Calculated properties

Crystal, Space group, Case, Functional, Result, lab value
Co2Rh, "C2/m, monoclinic", -, DFT (r2SCAN), saturation magnetization 1.57 T; spin polarization at EF -61 %, -
Fr2HBr, "R-3m, rhombohedral", -, r2SCAN+rVV10, distance to the convex hull 41 meV per atom; theoretical density 5.33 g cm⁻³; ΔEf with SOC -1.071 eV/atom, -
Ba2SrO3, "P-3m1, trigonal", -, DFT (r2SCAN), Fröhlich α (electrons) 2.86; conduction-band polaron binding energy 155 meV; polaron-renormalized electron effective mass 1.0 m0; hole Fröhlich coupling constant 5.94; mean energy of the longitudinal polar phonons 52 meV, -
Ni9InSi2, P4/mmm, -, DFT (r2SCAN), number of 3p electrons per silicon atom in filled states 3.0; band center ε_3p − EF of occupied Si states -5.03 eV, -
Nb2Se3/3C-SiC(001) metal-semiconductor junction, -, -, DFT (r2SCAN), interfacial energy per unit area (γ_int) 3.20 J m⁻², -
Ti2Ru3Ge, Cmmm, -, DFT (r2SCAN), second-order elastic constant C44 118 GPa; second-order elastic constant C55 113 GPa; second-order elastic constant C66 154 GPa, -
BiSAt, P21/m, "+4.5% uniaxial strain along [100], other dimensions held", r2SCAN+D3(BJ), average nearest-neighbour interatomic distance 2.880 Å; minimum first-shell coordination distance d_min of At 3.315 Å; d_max from At to its first coordination shell 3.438 Å, -
Ti3SSe5, "P3m1, trigonal", -, r2SCAN+D3(BJ), softest optical mode frequency at q = 0 (negative if unstable) 25.52 cm⁻¹, -
Ba5Ir2O9, "P321, trigonal", at 300 K, DFT (r2SCAN), percentage ratio of third-order to harmonic forces under classical thermal sampling 17; percentage contribution of four-phonon processes to the scattering of heat-carrying phonons 5; off-diagonal contribution to lattice thermal conductivity in percent 21, -
InGa3N4(010) (Cm) [wurtzite (11-20)]/SiS2(010) (Ibam), -, -, r2SCAN+rVV10, interfacial work of separation 0.45 J m⁻²; shortest film–substrate distance 2.74 Å; interface dipole potential 0.90 eV, -
Tl2Ac2NpS6, "C2/m, monoclinic", -, r2SCAN+rVV10, Vzz(Tl) -5.33 ×10²¹ V/m²; Tl quadrupolar asymmetry parameter ηQ 0.08; Vzz(Ac) 20.0 ×10²¹ V/m²; Ac quadrupolar asymmetry parameter ηQ 0.16, -
Ni2CoAl, "I4/mmm, tetragonal", -, DFT (r2SCAN), Vzz(Ni) 1.14 ×10²¹ V/m²; Ni quadrupolar asymmetry parameter ηQ 0.00; magnitude of CQ(Ni) 4.46 MHz; highest Ni NQR frequency 2.23 MHz; Vzz(Co) -3.10 ×10²¹ V/m²; Co quadrupolar asymmetry parameter ηQ 0.00, -
(0001) iron surface, "R-3m, rhombohedral", 19.3 Å film, hybrid DFT (HSE06), calculated energy gap 0.0 eV, "bulk Fe (Im-3m): band gap 0 eV (a metal, no gap)"
Fe5Ga2Si, "C2/m, monoclinic", "double counting: fixed, bands: pbesol, kelvin: 600", PBEsol+DMFT at 600 K with a fixed double counting, magnetic-ion share of the DMFT DOS at the gap edge where that share is smaller (0 if gapless or if a wide band sets the gap) 0.00 %, -
RaLaCuTe3, "Cmcm, orthorhombic", -, r2SCAN+rVV10, average net Bader charge per Ra atom 1.45 e; average net Bader charge per La atom 1.72 e; average net Bader charge per Cu atom 0.16 e; average net Bader charge per Te atom -1.11 e, -
Rb2NaCdF6, "Fm-3m, cubic", -, DFT (r2SCAN), imaginary part of the dielectric constant due to interband transitions at 3 eV 0.00; imaginary part of the dielectric constant due to interband transitions at 5 eV 0.00, -